{"formula": "MgOs2O6", "sg": "P42/mnm", "xc": "HSE06", "calculated minimum direct band gap [eV]": 1.54}
{"formula": "ZnYRbCl6", "sg": "P-31c", "xc": "HSE06", "calculated minimum direct band gap [eV]": 5.94, "calculated Eg^SOC [eV]": 5.92}
{"formula": "Bi2K2SeS3", "sg": "P1", "xc": "HSE06", "calculated minimum direct band gap [eV]": 2.08, "calculated Eg^SOC [eV]": 1.55, "calculated min. direct gap (incl. SOC) [eV]": 1.55}
{"formula": "La6TeO12", "sg": "R-3", "xc": "HSE06", "calculated minimum direct band gap [eV]": 4.72, "calculated Eg^SOC [eV]": 4.58, "calculated min. direct gap (incl. SOC) [eV]": 4.71}